Calculated properties

1. MoP2 (C2/m), on the lattice of NbP2: PET-OMAD-S (machine-learned potential) lowest optical phonon at the zone centre (negative if imaginary) 169.2 cm⁻¹